DFT results

Formula	Symmetry	Case	Method	Remark	Result
NbIBr3Cl	P-1, no. 2	-	r2SCAN+rVV10	-	calculated least direct gap 1.68 eV; calculated band gap with spin-orbit coupling 1.51 eV
Pmmn Cu3Al(100) deposited on Pmc2_1 AlGaN2(010) [wurtzite (10-10)], lattice match 3	-	-	r2SCAN+rVV10	this method failed a lab check: work of separation	work of separation 2.30 J/m²
TaW3GeSi7	P4mm, no. 99	-	DFT-r2SCAN	-	phonon-limited resistivity at 300 K 20 μΩ cm
PtGeTe4	C2/m, no. 12	-	r2SCAN+rVV10	-	resistivity times mean free path along worst axis 31.1 ×10⁻¹⁶ Ω m²
GaPd3Ca2Si4	P-4m2, no. 115	-	DFT-r2SCAN	-	bulk modulus 107 GPa
ordered MgTe0.25Se0.75	R3m, no. 160	electron self-trapping	r2SCAN+rVV10	no self-trapped carrier was found	trapping energy 0.00 eV
SnPd4Mn	C2/m, no. 12	-	DFT-r2SCAN	-	field gradient Vzz (Mn) 1.55 ×10²¹ V/m²; field gradient's asymmetry (Mn) 0.52; quadrupole coupling size (Mn) 12.4 MHz; highest NQR line (Mn) 3.54 MHz; field gradient Vzz (Sn) -3.48 ×10²¹ V/m²; field gradient's asymmetry (Sn) 0.78
RhSmGe	Pnma, no. 62	-	DFT-r2SCAN	-	field gradient Vzz (Rh) 4.65 ×10²¹ V/m²; field gradient's asymmetry (Rh) 0.38; field gradient Vzz (Ge) 3.83 ×10²¹ V/m²; field gradient's asymmetry (Ge) 0.07; quadrupole coupling size (Ge) 18.2 MHz; highest NQR line (Ge) 3.03 MHz
IrKCs2F6	Fm-3m, no. 225	-	DFT-r2SCAN	-	electrons per atom (filled shells, Cs 5p) 5.9; band centre from the valence band top (filled shells, Cs 5p) -7.98 eV; electrons per atom (filled shells, K 3p) 6.0; band centre from the valence band top (filled shells, K 3p) -12.91 eV; electrons per atom (filled shells, Ir 5d) 7.0; band centre from the valence band top (filled shells, Ir 5d) -1.75 eV
Ga2ZnMg8	Immm, no. 71	-	DFT-r2SCAN	-	electrons per atom (filled shells, Zn 3d) 10; band centre from the Fermi level (filled shells, Zn 3d) -7.50 eV; electrons per atom (filled shells, Ga 4s) 1.7; band centre from the Fermi level (filled shells, Ga 4s) -6.48 eV; electrons per atom (filled shells, Ga 4p) 3.9; band centre from the Fermi level (filled shells, Ga 4p) -2.62 eV
TiUNa2N4	P2/m, no. 10	-	DFT-r2SCAN	-	field gradient Vzz (Ti) -7.03 ×10²¹ V/m²; field gradient's asymmetry (Ti) 0.56; quadrupole coupling size (Ti) 42.0 MHz; highest NQR line (Ti) 8.70 MHz
ZnNiMn	Imm2, no. 44	-	DFT-r2SCAN	-	log moment slope with log volume 0.49; hydrostatic bulk modulus 130 GPa
Co9MnWV	R3m, no. 160	-	r2SCAN + SOC	-	magnetic anisotropy constant -1.82 MJ/m³; magnetic anisotropy energy -0.14 meV per magnetic atom; spin magnetisation 1.11 T
HgCa2P2	I4/mmm, no. 139	-	DFT-r2SCAN	-	formation energy -0.9 eV per atom
Sr3NaSiS3	P-1, no. 2	-	DFT-HSE06	-	calculated least direct gap 2.26 eV
AlGaIn3As5	Cm, no. 8	-	DFT-PBEsol	-	lowest optical phonon at the zone centre (negative if imaginary) 46.77 cm⁻¹
MgHgTe2	Pmn21	+0.75% uniaxial strain along [010]	DFT-PBEsol	-	hole mass (harmonic mean over directions) 0.179 m_e; energy relative to the unstrained cell 0.186 meV/atom; uniaxial stress, positive in tension 0.261 GPa
hexagonal NbB2	-	+0.8% biaxial strain in the (10-10) plane	DFT-HSE06	-	density of states within about 0.2 eV of the Fermi level 0.287 states/eV per atom; mean Fermi velocity 9.759 10⁵ m/s; energy relative to the unstrained cell 2.425 meV/atom; mean in-plane stress, positive in tension 5.272 GPa
Al2Zn3Zr3	Cmcm, no. 63	-	DFT-r2SCAN	-	formation energy -0.4 eV per atom
AlCd2NaO4	I-42m, no. 121	-	DFT-r2SCAN	-	energy above hull 65 meV/atom; cohesive energy 4.24 eV/atom; density 5.00 g/cm³
amorphous Mg0.9Al0.1O0.64N0.27 on 4H-SiC	-	-	dielectric-dependent PBE0	a learned potential made the glass	calculated insulator gap 3.573 eV
NiSbS	P213	-	DFT-r2SCAN	-	shear modulus 57 GPa; Young's modulus 144 GPa
ordered MgSe0.75S0.25(10-13) slab	P-6m2, no. 187	-	r2SCAN+rVV10	-	surface energy 0.8 J/m²
ordered Ba0.5Sr0.5	P-6m2, no. 187	-	PET-OMat-S (machine-learned potential)	-	formation energy 0.0 eV per atom